HgZn<sub>4</sub>Se<sub>5</sub> [R3m, No. 160] was studied in r²SCAN+rVV10, where its volume of the unit cell (hexagonal axes) equals 708.6 Å³ and its number of formula units Z equals 3.

Within GGA-PBE, GaSb<sub>3</sub>SeTe<sub>5</sub> [Pm, No. 6] is found to have a cell volume (Z = 1) of 321.6 Å³ and a volume per atom of 32.16 Å³.

Within PET-OMAD-S (machine-learned potential), VTiTaC<sub>3</sub> [I4mm, No. 107] is found to have a volume of the conventional unit cell of 119.1 Å³ and a number of formula units Z of 2.

Within r2SCAN meta-GGA, AlGeO<sub>3</sub> [P-31m, No. 162] is found to have a volume of the conventional unit cell of 116.5 Å³ and a number of formula units Z of 2.

Within r²SCAN+D3(BJ)-ATM, Ca2BiF [P21/c] is found to have a unit cell volume (Z = 4) of 414.8 Å³.

Within PET-MAD-S 1.6 (machine-learned potential), Mg8Rh3Au [C2/m] is found to have a conventional cell volume of 409.5 Å³ and a number of atoms in the cell of 24.

GeSb<sub>3</sub> [R-3m, No. 166] was studied in GGA-PBEsol, where its unit cell volume (hexagonal axes) equals 655.3 Å³ and its number of atoms in the cell equals 24.

Within GGA-PBEsol, L10 CoPt [P4/mmm] is found to have a unit-cell volume (Z = 1) of 25.83 Å³.

Within r2SCAN meta-GGA, LaMg<sub>2</sub>PN<sub>4</sub> [P3<sub>1</sub>21, No. 152] is found to have a unit cell volume of 303.1 Å³, a number of atoms in the cell of 24 and a volume per atom of 12.63 Å³.

Within GGA-PBE, CeNiSi<sub>2</sub> [Cmcm, No. 63] is found to have a cell volume V (16 atoms) of 272.5 Å³ and a volume per atom of 17.03 Å³.

C15 LaAl<sub>2</sub> was studied in MS2, where its unit cell volume (Z = 8) equals 527.0 Å³ and its volume per atom equals 21.96 Å³.

Within LC-ωPBE, ordered Mg<sub>0.25</sub>Cd<sub>0.75</sub>Te [Amm2, No. 38] is found to have a volume of the unit cell of 530.3 Å³ and a number of atoms in the cell of 16.

CaYLi<sub>2</sub>Ga<sub>2</sub> [P-3m1, No. 164] was studied in GGA-PBEsol, where its volume of the conventional unit cell (Z = 1) equals 130.5 Å³.

Fe2CoNi [P2/m] was studied in GGA-PBE, where its conventional cell volume equals 45.64 Å³ and its number of formula units Z equals 1.

PSI [P212121] was studied in r²SCAN+rVV10, where its conventional cell volume (12 atoms) equals 348.7 Å³.

Within r²SCAN+rVV10, Hf<sub>2</sub>HgB<sub>2</sub>Te [P-3m1, No. 164] is found to have a unit cell volume (Z = 2) of 201.2 Å³.

Within RPBE+D3, LiSnP [P4/nmm, No. 129] is found to have a unit-cell volume (6 atoms) of 132.8 Å³ and a volume per atom of 22.13 Å³.

Li<sub>2</sub>AgAu [Fm-3m, No. 225] was studied in GGA-PBE, where its volume of the unit cell (Z = 4) equals 248.0 Å³ and its volume per atom equals 15.50 Å³.

Within HSE06 hybrid DFT, Cd<sub>2</sub>PdPtH<sub>8</sub> [C2/m, No. 12] is found to have a volume of the unit cell (24 atoms) of 242.0 Å³ and a volume per atom of 10.09 Å³.

C<sub>4</sub>H<sub>7</sub>O<sub>4</sub>N<sub>7</sub> [P-1, No. 2] was studied in r²SCAN+rVV10, where its cell volume V equals 402.2 Å³ and its number of atoms in the cell equals 44.

AgNO2 [Imm2] was studied in DFT-LDA, where its volume of the conventional unit cell equals 95.53 Å³ and its number of formula units Z equals 2.

Sr2ZrTiO6 [Amm2] was studied in rigid-ion Morse (force field) (remark: doubtful), where its cell volume equals 266.3 Å³, its number of formula units Z equals 2 and its volume per atom equals 13.32 Å³.

Pt<sub>2</sub>CuZn<sub>3</sub> [P-3m1, No. 164] was studied in r2SCAN meta-GGA, where its conventional cell volume equals 164.4 Å³ and its number of formula units Z equals 2.

B2 BePd [Pm-3m, No. 221] was studied in DFT-LDA, where its volume of the conventional unit cell equals 21.43 Å³ and its number of atoms in the cell equals 2.